Simulation summary

According to DFT-PBEsol, NbTaLi2O6 [R3, rhombohedral] has a volume of the unit cell (hexagonal axes) of 315.3 Å³, a number of formula units Z of 3 and a volume per atom of 10.51 Å³.

At the DFT (LDA) level, ZnAl2P2I2 [R3m] shows a cell volume (hexagonal axes) of 1069 Å³ and a number of atoms in the cell of 42.